Task: estimate the r²SCAN+U result for Zn2Mn9O13 (space group P-1).
Answer: average Bader charge of Zn 1.29 e, average Bader charge of Mn 1.62 e and average Bader charge of O -1.32 e

Q: What does r2SCAN meta-GGA give for KBi3O4Cl2 (space group Cmcm)?
A: The average Bader charge of K is 0.84 e, the average Bader charge of Bi is 1.89 e, the average Bader charge of O is -1.23 e and the average Bader charge of Cl is -0.80 e.